{"compound": "CsReO2Cl4", "space_group": "No. 14", "method": "DFT-r2SCAN", "unit cell volume [Å³]": 845.8, "number of formula units Z": 4, "volume per atom [Å³]": 26.43}
{"compound": "HfNbCSn", "space_group": "No. 187", "method": "DFT-HSE06", "cell volume V (Z = 2) [Å³]": 130.9}